{"formula": "ZnInSbTe", "sg": "Pca21", "case": "temperature: 600, bands: hse06, carriers: holes, doping: 19", "xc": "AMSET without the carriers' screening of phonons (r2SCAN's bands fitted to HSE06's, with spin-orbit coupling)", "hole mobility at 600 K (AMSET) [cm² V⁻¹ s⁻¹]": 52, "AMSET hole mobility along the second-best axis at 600 K [cm² V⁻¹ s⁻¹]": 48, "relative contribution of polar optical phonons to hole scattering in the pure crystal at 600 K [%]": 94, "1/τ_POP (holes, pure crystal, 600 K) [per ps]": 63.7, "hole drift mobility μ computed using AMSET at a carrier density of 10¹⁹ cm⁻³ and 600 K [cm² V⁻¹ s⁻¹]": 39, "electrical conductivity σ computed with AMSET for 10¹⁹ cm⁻³ hole doping at 600 K [S/cm]": 63}